Calculated properties

CdSnS₃ (cadmium tin sulfide) (space group R3m); PBE+D3(BJ); unit cell volume (hexagonal axes): 324.8 Å³; number of atoms in the cell: 15
wurtzstannite Cu₂GeHgS₄; r2SCAN; unit cell volume (Z = 2): 318.4 Å³; volume per atom: 19.90 Å³
MnRh5Se8 (space group F-43m); r2SCAN; unit cell volume (56 atoms): 1133 Å³
B₂GaN₂P (space group P3m1); LAK; unit cell volume: 60.06 Å³; number of atoms in the cell: 6
As₂Ga₆P₃Sb (space group P3m1); rSCAN; unit cell volume: 271.1 Å³; number of atoms in the cell: 12
Co₃MoTi₃V₃W₂ (space group Imm2); PBEsol; unit cell volume (24 atoms): 319.6 Å³
LaSnO (lanthanum tin oxide) (space group P4/nmm); MS2; unit cell volume (6 atoms): 137.1 Å³; volume per atom: 22.85 Å³
Co (space group Im3̄m); r2SCAN; unit cell volume (2 atoms): 21.92 Å³
Tl₂PdBr₄ (thallium palladium bromide) (space group P4/mmm); r2SCAN+rVV10; unit cell volume (Z = 1): 233.0 Å³; volume per atom: 33.28 Å³
LiGeTe2 (space group R-3m); r2SCAN+rVV10; unit cell volume (hexagonal axes): 294.5 Å³; number of atoms in the cell: 12; volume per atom: 24.54 Å³
BaCo₂Bi₂O (barium cobalt bismuth oxide) (space group P4/mmm); MACE-MPA-0 (machine-learned potential); unit cell volume: 148.3 Å³; number of atoms in the cell: 6
Hf₂Zr₃VN₆ (hafnium zirconium vanadium nitride) (space group C2); r2SCAN; unit cell volume (24 atoms): 274.5 Å³